Simulation summary

potassium calcium uranium oxide K4CaU3O12 in Im-3m, no. 229
functional: r2SCAN + SOC
undoped Seebeck coefficient α at 900 K (scattering rate ∝ DOS): 1013 μV K⁻¹

quartz (silica) in P3221, no. 154, Sn_Si–F_O pair
functional: r2SCAN
trap level Et − Ev (+/0): 2.87 eV

In6N3As2Sb in Cm
functional: PET-MAD-S 1.6 (machine-learned potential)
lowest zone-centre optic mode frequency (negative when imaginary): 39.14 cm⁻¹

AgAuAl intermetallic in P-6m2, no. 187
functional: r2SCAN
optical dielectric constant (real part, 633 nm): -11
dielectric loss factor ε″ at 633 nm wavelength: 29

TbAs in Fm-3m, electrons
functional: r2SCAN + SOC
remark: The undoped crystal's own electrons and holes change the coefficient by 10 μV/K or more up to 10²⁰ per cm³ at 300 K, up to 10²¹ at 600 K and up to 10²¹ at 900 K, and the second set's often at heavier doping and lower temperature too. Those values hang on the overlap, and on giving electrons and holes the same relaxation time. r2SCAN can close a real gap. In the DFT code and without spin-orbit coupling, HSE06 gives these bands no gap
Seebeck coefficient α for a doping density of 1e+18/cm³ at room temperature: -7 μV K⁻¹
Seebeck coefficient α for a doping density of 1e+19/cm³ at room temperature: -7 μV K⁻¹
Seebeck coefficient α for a doping density of 1e+20/cm³ at room temperature: -9 μV K⁻¹
Seebeck coefficient α for a doping density of 1e+21/cm³ at room temperature: -12 μV K⁻¹

Ca2Cu(AsO4)2·2H2O in P21/c
functional: r2SCAN+U
average spin moment per Cu atom including induced moments: 1 μB

Pt5Sn in C2/m
functional: r2SCAN
worst-axis ρ0λ: 14.2 ×10⁻¹⁶ Ω m²

Co3Sn2Se2 in R-3m, Pb substituting for Sn (8-fold site), 1 in 8
functional: r2SCAN
density of states within about 0.4 eV of the Fermi energy: 0.483 states/eV per atom
spin polarisation near the Fermi level: -33.51 %
total magnetic moment per cell: 14.2 μB
maximum spin magnetic moment on a single atom: 1.268 μB